First-principles data

Task: estimate the r2SCAN+rVV10 result for Tl3IBrF in P2_1/m, No. 11.
Answer: mean electron effective mass 0.58 m_e

Q: What does DFT (PBEsol) give for Al6As5Sb in C222 (at 1 GPa) (remark: without LO-TO splitting)?
A: The highest zone-center phonon frequency is 380 cm-1.

Task: estimate the r2SCAN meta-GGA result for Rb2Bi2(SeO3)3F2 in Cm, No. 8.
Answer: bulk over shear modulus 2.27, longitudinal sound speed 3.42 km/s, transverse sound speed 1.80 km/s, mean sound speed 2.01 km/s, Debye temperature 234 K and minimum lattice thermal conductivity 0.59 W/(m K)

Task: estimate the PET-MAD-S 1.6 (machine-learned potential) result for Ta2Co in I4/mcm (+2% biaxial strain in the (110) plane, other dimensions held).
Answer: energy relative to the unstrained cell 16.12 meV/atom and mean in-plane stress, positive in tension 8.033 GPa

Q: What does r2SCAN+rVV10 give for Ba2CuO2I in P2_1/m, No. 11?
A: The electrons per atom (filled shells, I 5p) is 5.7 and the band centre from the valence band top (filled shells, I 5p) is -2.75 eV.

Task: estimate the r2SCAN meta-GGA result for Sc2Pt3Sn in P-3m1, No. 164.
Answer: interband ε2 (3 eV) 8.5 and interband ε2 (5 eV) 13

Task: estimate the r2SCAN meta-GGA result for Ba2ZrH8 in Pnma, No. 62.
Answer: theoretical least direct gap 3.34 eV

Task: estimate the HSE06 hybrid DFT result for RhPt3 in Pm-3m, No. 221 (+2.4% biaxial strain parallel to (001)) (remark: without LO-TO splitting).
Answer: highest zone-center phonon frequency 208 cm-1

Task: estimate the r2SCAN, of the electrons alone, at long wavelengths result for gallium orthovanadate in P3_121, No. 152.
Answer: birefringence 0.024 and refractive index 1.804

Task: estimate the r2SCAN+rVV10 result for Mg3HgPo4 in P-43m, No. 215.
Answer: field gradient's asymmetry (Po) 0.00

Q: What does DFT (PBEsol) give for Y2PBi in P4/nmm, No. 129?
A: The lowest optical phonon at the zone centre (negative if imaginary) is -26.80 cm⁻¹.

Q: What does r2SCAN meta-GGA give for the (10-14) surface plane of Hf2Zr3N4 in P-3m1, No. 164?
A: The surface energy is 1.80 J/m2.

Task: estimate the r2SCAN+rVV10 with HSE06 band edges result for SrTiO3(110) deposited on Sb2S3(100).
Answer: valence offset (film less substrate) -1.16 eV and conduction offset (film less substrate) 0.39 eV

Q: What does DFT (PBEsol) give for In5AlN3As3 in P3m1, No. 156 (+3% [0001]/[11-20] shear strain)?
A: The theoretical band gap is 0.00 eV.

Q: What does DFT (PBEsol) give for MgPb2S3 in Immm, No. 71 (remark: doubtful)?
A: The hole mass (harmonic mean over directions) is 0.257 m_e.

Task: estimate the r2SCAN+D4 result for Sr3Bi2S4Te2 in R-3m, No. 166.
Answer: formation energy -1.53 eV/atom